| compound | space group | method | result |
|---|---|---|---|
| Ba3In2Ge3 | #63 | DFT-r2SCAN | Ge 4s PDOS per atom integrated over occupied states 1.6; occupied Ge 4s band center relative to the Fermi level -7.99 eV; Ge 4p PDOS per atom integrated over occupied states 3.5; occupied Ge 4p band center relative to the Fermi level -2.02 eV |
| LaIn2 | Imma | DFT-r2SCAN | In 5p PDOS per atom integrated over occupied states 2.0; occupied In 5p band center relative to the Fermi level -2.45 eV |
| Zr6RhAu5 | #12 | DFT-r2SCAN | Zr 4d PDOS per atom integrated over occupied states 3.1; occupied Zr 4d band center relative to the Fermi level -2.29 eV; Rh 4d PDOS per atom integrated over occupied states 8.3; occupied Rh 4d band center relative to the Fermi level -2.81 eV; Au 5d PDOS per atom integrated over occupied states 9.5; occupied Au 5d band center relative to the Fermi level -5.35 eV |
| ordered RbHg0.5Cd0.5Br3 | #12 | r²SCAN+rVV10 | Rb 4p PDOS per atom integrated over occupied states 6.0; centre of gravity of the occupied Rb 4p states with respect to the top of the valence band -9.47 eV; Hg 5d PDOS per atom integrated over occupied states 10; centre of gravity of the occupied Hg 5d states with respect to the top of the valence band -5.84 eV; Cd 4d PDOS per atom integrated over occupied states 10; centre of gravity of the occupied Cd 4d states with respect to the top of the valence band -7.48 eV |